Formula & Symmetry & Method & Remark & Enthalpy of mixing ΔH_mix with respect to pure Im3̄m tungsten and Im3̄m indium [meV/atom] \\
\hline
In₃W & No. 225 & r2SCAN meta-GGA & doubtful: the cell and its end members may not have kept one structure & 912.2 \\
InW & No. 221 & DFT-LDA & doubtful: it includes the strain energy of another functional's geometry & 859.4 \\
InW3 & Fm-3m & DFT (PBE) & doubtful: it includes the strain energy of another functional's geometry & 631.8 \\